Within HSEsol, AlCuAgSc (space group No. 216) is found to have a softest optical mode frequency at q = 0 (negative if unstable) of 106.7 cm⁻¹.

Within PET-MAD-S 1.6 (machine-learned potential), AlSrNaH₆ (space group No. 216) is found to have a softest optical mode frequency at q = 0 (negative if unstable) of -67.50 cm⁻¹.

Within r2SCAN+D3(BJ), Hf₆TeSe₃ (space group No. 38) (+1% biaxial strain in the (001) plane) is found to have a softest optical mode frequency at q = 0 (negative if unstable) of 67.18 cm⁻¹.

RhNb (space group No. 123) (+1.6% biaxial strain in the (100) plane) was studied in PBEsol, where its softest optical mode frequency at q = 0 (negative if unstable) equals 148.0 cm⁻¹.

Within MACE-MPA-0 (machine-learned potential), ScCa₃NSb₂ (space group No. 71) is found to have a softest optical mode frequency at q = 0 (negative if unstable) of -156.9 cm⁻¹.

SnHgSe (space group No. 67) (+2% biaxial strain in the (001) plane, other dimensions held) was studied in r2SCAN+rVV10, where its softest optical mode frequency at q = 0 (negative if unstable) equals -66.57 cm⁻¹.

Within PBEsol, AgGaSe2 (space group R-3m) is found to have a softest optical mode frequency at q = 0 (negative if unstable) of 60.43 cm⁻¹.

Within PET-OMat-S (machine-learned potential), RbNaGa2Si2 (space group P4mm) is found to have a softest optical mode frequency at q = 0 (negative if unstable) of 48.92 cm⁻¹.

Within HSEsol, MgAgSr₂ (space group No. 38) is found to have a softest optical mode frequency at q = 0 (negative if unstable) of 73.18 cm⁻¹.

Li₆PO₅I (space group No. 216) was studied in SevenNet-0+D3(BJ) (machine-learned potential), where its softest optical mode frequency at q = 0 (negative if unstable) equals 129.8 cm⁻¹.

Within r2SCAN, alpha′-Ga₂S₃ (space group No. 9) is found to have a softest optical mode frequency at q = 0 (negative if unstable) of 73.88 cm⁻¹.

Within EAM (force field), AgAu₄Pd₄ (space group No. 139) is found to have a softest optical mode frequency at q = 0 (negative if unstable) of 73.05 cm⁻¹.

Al₄PAs₃ (space group No. 38) was studied in PBEsol, where its softest optical mode frequency at q = 0 (negative if unstable) equals 70.96 cm⁻¹.

SnMoW (space group No. 139) was studied in CHGNet 0.3.0 (machine-learned potential) (remark: doubtful: it relaxed to a cell whose proportions differ from the given one's by over 8%), where its softest optical mode frequency at q = 0 (negative if unstable) equals 35.77 cm⁻¹.

AlInSbBi (space group No. 25) (-1.6% biaxial strain in the (010) plane) was studied in PBEsol, where its softest optical mode frequency at q = 0 (negative if unstable) equals 29.35 cm⁻¹.

Nb2MoO8 (space group P1) (+0.8% biaxial strain in the (001) plane) was studied in PBEsol, where its softest optical mode frequency at q = 0 (negative if unstable) equals 59.83 cm⁻¹, its average high-frequency dielectric constant equals 5.329 and its static refractive index n(0) averaged over directions equals 2.308.

CoRuZrHf (space group No. 216) was studied in PBEsol, where its softest optical mode frequency at q = 0 (negative if unstable) equals 162.3 cm⁻¹.

InCsBr₃ (space group No. 44) (-3% biaxial strain in the (001) plane) was studied in PBEsol, where its softest optical mode frequency at q = 0 (negative if unstable) equals 20.68 cm⁻¹, its average high-frequency dielectric constant equals 3.189 and its static refractive index n(0) averaged over directions equals 1.786.

Within HISS, β-Co₂As₂O₇ is found to have a softest optical mode frequency at q = 0 (negative if unstable) of -405.1 cm⁻¹.

Within r2SCAN, Cr2IrAu5 (space group I4/mmm) is found to have a softest optical mode frequency at q = 0 (negative if unstable) of 61.42 cm⁻¹.

Within PET-OMat-S (machine-learned potential), Y2ScAlO6 (space group R-3) is found to have a softest optical mode frequency at q = 0 (negative if unstable) of 120.3 cm⁻¹, an average lattice thermal conductivity at 300 K of 3.202 W m⁻¹ K⁻¹, an in-plane (⊥ c) lattice thermal conductivity at 300 K of 3.469 W m⁻¹ K⁻¹, a c-axis κ_lat at 300 K of 2.667 W m⁻¹ K⁻¹ and an average κ_L at 300 K (isotopically pure) of 3.203 W m⁻¹ K⁻¹.

Within PBEsol, K2CaCl4 (space group C2/m) is found to have a softest optical mode frequency at q = 0 (negative if unstable) of 69.60 cm⁻¹, an average high-frequency dielectric constant of 2.633 and a static refractive index n(0) averaged over directions of 1.623.

CdAl4As4Te (space group R3m) (on the lattice of CdAl4P4Te) was studied in r2SCAN, where its softest optical mode frequency at q = 0 (negative if unstable) equals 18.93 cm⁻¹.

Cu2GaBTe4 (space group I-4) (+1% uniaxial strain along [100], other dimensions held) was studied in r2SCAN, where its softest optical mode frequency at q = 0 (negative if unstable) equals 63.08 cm⁻¹.